First-principles data

formula & space group & lab value & theory & remark & result \\
\hline
spodiosite-type Ca2(PO4)Cl & - & - & DFT (r2SCAN) & - & distance to the convex hull 0.0 meV per atom; E_coh per atom 5.64 eV per atom; D_calc 3.01 g/cm^3 \\
hexagonal elpasolite Cs2NaCrF6 & - & - & r2SCAN+U & - & distance to the convex hull 0.0 meV per atom; D_calc 4.45 g/cm^3 \\
LiTlCdTe2 & C2/m & - & r2SCAN+rVV10 & - & distance to the convex hull 26 meV per atom; E_coh per atom 2.70 eV per atom; D_calc 6.27 g/cm^3; heat of formation with spin-orbit effects included -0.605 eV per atom \\
2H-vanadium(IV) sulfide & - & - & r2SCAN+rVV10 & - & distance to the convex hull 14 meV per atom; E_coh per atom 4.75 eV per atom; D_calc 3.62 g/cm^3 \\
RhSi3P3 & P1 & - & DFT (r2SCAN) & - & distance to the convex hull 115 meV per atom; E_coh per atom 4.61 eV per atom; D_calc 3.99 g/cm^3 \\
KBaUO4 & I4mm & - & r2SCAN+U & - & distance to the convex hull 0.0 meV per atom; D_calc 6.20 g/cm^3 \\
C13H15F5OZn & P-1 & - & r2SCAN+rVV10 & - & distance to the convex hull 272 meV per atom; E_coh per atom 4.55 eV per atom; D_calc 1.74 g/cm^3 \\
Sr3Fe2(SeO3)6 & R-3c & - & r2SCAN+U & - & distance to the convex hull 0.0 meV per atom; D_calc 4.26 g/cm^3 \\
trititanium pentaoxide & Cmc21 & Ti3O5 (monoclinic, C2/m): density = 4.24 g/cm³ (X-ray density) & r2SCAN+U & - & distance to the convex hull 0.0 meV per atom; D_calc 3.92 g/cm^3 \\
thallous hydroxide & P21 & TlOH (phase not stated): density = 7.44 g/cm³ (298 K), formation enthalpy = -240.4 kJ/mol (298.15 K) & r2SCAN+rVV10 & - & distance to the convex hull 0.0 meV per atom; E_coh per atom 3.40 eV per atom; D_calc 7.68 g/cm^3; heat of formation with spin-orbit effects included -0.844 eV per atom \\
Ba2MgAsP & Cmc21 & - & r2SCAN+rVV10 & - & distance to the convex hull 9 meV per atom; E_coh per atom 3.81 eV per atom; D_calc 4.32 g/cm^3 \\
GaPoCl & Pnnm & - & r2SCAN+rVV10 & - & distance to the convex hull 0.0 meV per atom; E_coh per atom 3.05 eV per atom; D_calc 5.84 g/cm^3; heat of formation with spin-orbit effects included -0.730 eV per atom \\
Rb3CePr2Se6 & C2/m & - & r2SCAN+rVV10 & 4f levels left out & distance to the convex hull 0.0 meV per atom; D_calc 4.86 g/cm^3; total magnetic moment without the Pr 4f contribution 1 μB per formula unit \\
Fr2PuO4 & I4/mmm & - & r2SCAN+U & - & distance to the convex hull 0.0 meV per atom; D_calc 8.32 g/cm^3 \\
SrCuP2O7 & P21/c & - & DFT (r2SCAN) & - & distance to the convex hull 0.0 meV per atom; E_coh per atom 5.38 eV per atom; D_calc 3.95 g/cm^3 \\
C12H9BrO & Cc & - & r2SCAN+rVV10 & - & distance to the convex hull 220 meV per atom; E_coh per atom 5.17 eV per atom; D_calc 1.70 g/cm^3 \\
CeNi(BO3)2 & R-3 & - & r2SCAN+U & - & distance to the convex hull 28 meV per atom; D_calc 4.95 g/cm^3 \\
BiZnIn2O6 & R3 & - & DFT (r2SCAN) & - & distance to the convex hull 97 meV per atom; E_coh per atom 4.05 eV per atom; D_calc 7.76 g/cm^3; heat of formation with spin-orbit effects included -1.439 eV per atom \\
C14H12ClN5 & P-1 & - & r2SCAN+rVV10 & - & distance to the convex hull 264 meV per atom; E_coh per atom 5.03 eV per atom; D_calc 1.48 g/cm^3 \\
Ac5O4(TeO3)2I3 & C2/m & - & DFT (r2SCAN) & - & distance to the convex hull 0.0 meV per atom; E_coh per atom 5.45 eV per atom; D_calc 7.09 g/cm^3; heat of formation with spin-orbit effects included -2.724 eV per atom \\
PuSb4O12 & Im-3 & - & r2SCAN+U & - & distance to the convex hull 2 meV per atom; D_calc 6.96 g/cm^3 \\
AgBi2US6 & R3 & - & r2SCAN+rVV10 & - & distance to the convex hull 48 meV per atom; E_coh per atom 4.02 eV per atom; D_calc 6.30 g/cm^3; heat of formation with spin-orbit effects included -0.691 eV per atom \\
K3PaV2Se6 & C2/m & - & r2SCAN+rVV10 & - & distance to the convex hull 0.0 meV per atom; E_coh per atom 4.41 eV per atom; D_calc 5.03 g/cm^3; heat of formation with spin-orbit effects included -1.436 eV per atom \\
MgHg2CdS4 & I-42m & - & r2SCAN+rVV10 & - & distance to the convex hull 42 meV per atom; E_coh per atom 2.82 eV per atom; D_calc 5.62 g/cm^3; heat of formation with spin-orbit effects included -0.706 eV per atom \\